Calculated properties

We ran r²SCAN on ZrMoGa (I4/mmm) and found that its volume of the unit cell (Z = 4) is 213.2 Å³.

When cubic BNbO4 (#216) is calculated with MS2, the volume of the unit cell (24 atoms) is 434.0 Å³.